DFT results

1. rock-salt LaS [Fm-3m]: DFT-r2SCAN volume of the unit cell 204.2 Å³, number of formula units Z 4, volume per atom 25.53 Å³
2. Mg₃HgO₄ [C2/m, monoclinic]: DFT-r2SCAN cell volume 171.0 Å³, number of formula units Z 2, volume per atom 10.69 Å³
3. WMoN2Br2 [P-6m2]: DFT-PBE unit cell volume 91.43 Å³, number of atoms in the cell 6, volume per atom 15.24 Å³
4. Zn₂HfSnO₆ [R3, rhombohedral]: SevenNet-0 (machine-learned potential) volume of the conventional unit cell (hexagonal axes) 354.0 Å³, number of atoms in the cell 30, volume per atom 11.80 Å³
5. HfPSe [Immm]: r²SCAN+SOC unit-cell volume (12 atoms) 226.3 Å³
6. LiNi₂TeO₆ [R3, rhombohedral]: r²SCAN+U conventional cell volume (hexagonal axes, Z = 3) 307.2 Å³
7. ordered MoS₁.₂₅Se₀.₇₅ [Cm, monoclinic]: GFN1-xTB (tight binding) (remark: doubtful: it relaxed to a cell whose proportions differ from the given one's by over 8%) cell volume V 448.0 Å³, number of atoms in the cell 24
8. Rb₄Cu₃AuO₈ [Cm, monoclinic]: DFT-r2SCAN unit cell volume 644.2 Å³, number of atoms in the cell 32, volume per atom 20.13 Å³